| Formula | Theory | Binding energy between the layers [meV/Å²] | Interface spacing [angstrom] | Interface dipole barrier [eV] |
|---|---|---|---|---|
| PtSeTe/WTe2 van der Waals heterostructure | r2SCAN+rVV10 | 15.7 | 3.83 | 0.0967 |